Calculated properties

r2SCAN predicts that Tb₂AuAl₆Si₄ (R3̄m) has a ρλ along the worst axis of 197 ×10⁻¹⁶ Ω m².
r2SCAN gives ZnIn (P2₁/m) an imaginary part of the interband dielectric function at 0.5 eV of 58, an imaginary part of the interband dielectric function at 0.75 eV of 52, an imaginary part of the interband dielectric function at 1 eV of 39, an imaginary part of the interband dielectric function at 1.25 eV of 29, an imaginary part of the interband dielectric function at 1.5 eV of 36 and an imaginary part of the interband dielectric function at 2 eV of 31.
SevenNet-0 (machine-learned potential) gives nickel orthosilicate spinel a lowest optical-branch frequency at the BZ center (negative for an imaginary mode) of 116.8 cm^-1.
PBEsol gives Ga₄NAs₃ (Pmm2) (constrained to the Ga₄NP₃ lattice) a lowest optical-branch frequency at the BZ center (negative for an imaginary mode) of 51.68 cm^-1.